r2SCAN run on SrMg₃(CO₃)₄ [R32] finished: nearest neighbours (C–O) = 1.27 Å, nearest neighbours (Mg–O) = 2.02 Å, nearest neighbours (Sr–O) = 2.49 Å
r2SCAN run on a-In–Ga–Zn–O (14.3 at.% In, 14.3 at.% Ga, 14.3 at.% Zn and 57.1 at.% O), Hᵢ, mean over sites (remark: the same calculation in HSE06 failed its lab check; a learned potential made the glass; only 5 of 12 sites gave a value) finished: transition level above valence band (+1/-1) = 2.44 eV
r2SCAN+U run on AgNiF₃ [Pnma] finished: bulk modulus = 103 GPa
r2SCAN run on BaCuMgSe₃ [Cmcm] finished: unscreened plasma energy of free electrons = 1.88 eV, least unscreened plasma energy over polarisations = 1.36 eV, lowest plasmon = 1.37 eV, width of clear window above plasmon = 0.00 eV, sunlight absorbed by an opaque piece = 75 %, daylight through a 10 nm film = 92 %
r2SCAN run on Ag3OF2 [C2/m] finished: volume = 14.1 Å³ per atom
r2SCAN run on Y₂ZnGa [P4/mmm] finished: field gradient Vzz (Ga) = 1.30 ×10²¹ V/m², field gradient's asymmetry (Ga) = 0.00, quadrupole coupling size (Ga) = 5.37 MHz, highest NQR line (Ga) = 2.69 MHz
r2SCAN+rVV10 with HSE06 band edges run on Y₂Se₃ (yttrium(III) selenide) [Fddd], Mg_{Y}, site 16g at 0.12 0.12 0.04, in the growth that favours it most (remark: further charges may be stable) finished: formation energy with Fermi level in mid gap = 0.61 eV
r2SCAN run on NbCo₄Au [F4̄3m] finished: unscreened plasma energy of free electrons = 3.10 eV, plasmonic quality −ε1/ε2 at 633 nm = 0.10, sunlight absorbed by an opaque piece = 39 %, daylight through a 10 nm film = 19 %, mean interband ε2 from 800 to 2500 nm = 49
r2SCAN+rVV10 run on RbCu₃Se₂ [P3̄m1] finished: mean on site force constant (Rb) = 31 N/m, mean on site force constant (Cu) = 103 N/m, mean on site force constant (Se) = 140 N/m
HSE06 run on MgNi3(P2O7)2 [P21/c] finished: sizes of the largest moments within atomic spheres (Ni) = 1.74 μB
LDA run on CaLa₂Mg [P4mm] (remark: doubtful: it includes the strain energy of another functional's geometry) finished: energy of formation = 0.02 eV per atom
PBEsol+DMFT run on Pt₂CoSi [Fmmm] finished: largest lasting moment of a d shell in the paramagnet = 0.678 μB, largest instantaneous moment of a d shell = 1.536 μB, mass enhancement of the quasiparticles = 1.891
r2SCAN shifted to the HSE06 gap run on CsCuO2 [Cmcm] finished: refractive index at long wavelengths = 1.86, electronic permittivity = 3.46, refractive index at 589 nm = 1.94, birefringence at long wavelengths = 0.486, birefringence at 589 nm = 0.593, Abbe number = 14
r2SCAN run on Ca₂Ir₄Ga₃Ge [P4̄m2] finished: unscreened plasma energy of free electrons = 3.96 eV, least unscreened plasma energy over polarisations = 2.63 eV, lowest plasmon = 13.83 eV, plasmonic quality −ε1/ε2 at 633 nm = 0.10, sunlight absorbed by an opaque piece = 40 %, daylight through a 10 nm film = 21 %
PBEsol run on Bi₃GaP₄ [Pm], on the lattice of In3GaP4 finished: density of states within about 0.2 eV of the Fermi level = 0.350 states/eV per atom
HSE06 run on Pb₂Y₂O₇ [Fd3̄m] finished: theoretical band gap = 2.32 eV
r2SCAN run on AmMg₂H₆ [P4/mmm] finished: states at Fermi level with spin-orbit coupling = 0.04 per eV per atom
r2SCAN+U run on RbUO3 [Pm-3m] finished: electron density of states mass = 4.2 m_e, effective density of conduction states at 300 K = 2.2e+20 per cm³, distance to the next conduction band of its spin = 0.00 eV, distance to the next valence band of its spin = 0.85 eV
r2SCAN run on PdCu2Zn5 [I4/mmm] finished: states at the Fermi level = 0.26 per eV per atom
r2SCAN run on K₂LiAlH₆ [R3̄m] finished: mean longitudinal polar phonon = 104 meV
HSE06 run on GeSi₅ [P2/c], +2% biaxial strain in the (001) plane finished: volume = 21.0 Å³ per atom
r2SCAN+rVV10 with HSE06 band edges run on CdZnTe₂ [I4̄2d], Te_{Zn}, in the growth that favours it most finished: formation energy with Fermi level at valence band top (charge +2) = 1.04 eV, formation energy with Fermi level at valence band top (charge +1) = 1.18 eV, formation energy with Fermi level at valence band top (charge 0) = 1.69 eV, formation energy with Fermi level at valence band top (charge -1) = 3.02 eV, formation energy with Fermi level at valence band top (charge -2) = 4.43 eV
HISS run on Rh₃NiGa₂ [P3̄m1], +0.75% shear strain between [0001] and [11-20] finished: theoretical band gap = 0.00 eV
r2SCAN+rVV10 run on Be₂PN₃ [Cmc2₁] finished: net moment = 0.00 μB per atom
r2SCAN run on Th₂Te₃O₁₁ [P2₁/c] finished: distance to the next valence band = 0.00 eV
r2SCAN run on Fr₂KInF₆ [Fm3̄m] finished: volume = 20.4 Å³ per atom
DD-RSH-CAM run on alpha-quartz GeO2 [P3121], O vacancy (remark: further charges may be stable) finished: transition level above valence band (+2/0) = 4.31 eV, transition level below conduction band (+2/0) = 4.25 eV
r2SCAN run on Ga₂Ti₄N₃ [P3̄m1] finished: energy of formation = -1.40 eV per atom
HSE06 run on chalcopyrite silver gallium telluride, -2.25% uniaxial strain along [110] finished: lowest optical phonon at the zone centre (negative if imaginary) = 32.74 cm⁻¹
OFR2 run on Fe₅Si [P6̄2m], +0.5% biaxial strain in the (0001) plane finished: net moment = 0.81 μB per atom
r2SCAN+rVV10 run on Ge₂SeS [Pmc2₁] finished: shear modulus = 22 GPa, Young's modulus = 53 GPa
r2SCAN+rVV10 run on CsBeMnSe₃ [Cmcm] finished: mean Bader charge (Cs) = 0.80 e, mean Bader charge (Be) = 1.64 e, mean Bader charge (Mn) = 1.22 e, mean Bader charge (Se) = -1.22 e